Computed values

Within r2SCAN, the TaBiO4(010) surface in Pnna, #52 (terminated by a half-occupied layer of Bi over O, from the bulk band edges) is found to have a surface electron affinity of 1.71 eV.